Computed values

At the HSE level, MoWTe4 [Pmm2] shows a theoretical E_g of 1.40 eV. According to HSE, CaInPuBr6 [P-31c] has a theoretical E_g of 2.63 eV. According to DFT-LDA, the (0 1 0) face of Be2ZnTe3 [Cc] (t_film = 18.3 Å) has a theoretical E_g of 2.00 eV. According to vdW-DF2, perovskite KNiF3 has a theoretical E_g of 1.78 eV. Experimentally, it has a band gap of 6.2 eV (cubic perovskite, approximate value).